KLi₄NbO₅ [P1̄, no. 2], Ba_K defect / r2SCAN with HSE06 band edges / number of unpaired electrons in the +1 charge state: 0.00 / number of unpaired electrons in the 0 charge state: 1
GdPtAl4Ge2 [R-3m] / SevenNet-l3i5 (machine-learned potential) (remark: without LO-TO splitting) / highest phonon wavenumber at q = 0 (without LO–TO splitting): 269 cm-1